Computed values

TaB (111) (Cmcm) covered by Mg (0001) (P63/mmc), fit 3 by r2SCAN+rVV10 -> work of separation 2.38 J/m², shortest distance across 2.31 Å, contact potential -0.511 eV
Ni14PtAl (Amm2) by r2SCAN + SOC -> magnetic anisotropy constant 0.21 MJ/m³, magnetic anisotropy field 0.83 T, magnetic hardness parameter 0.81, bound on the energy product 80 kJ/m³, spin magnetisation 0.63 T